Calculations on Sr5Mn3O12F (P6_3/m) with r²SCAN+U yield a net moment of 6.00 μB/formula unit.